DFT results

GAM run on Pd2ZnZr (P63/mmc, no. 194) finished: electronic DOS in a window of about ±0.2 eV centered on the Fermi energy = 0.652 states/eV per atom
r²SCAN run on FPdSe2 (C2221, no. 20), +2% strain applied along the [100] axis finished: electronic DOS in a window of about ±0.2 eV centered on the Fermi energy = 0.480 states/eV per atom, E_strain = 0.891 meV atom⁻¹, uniaxial tensile stress (negative in compression) = 0.783 GPa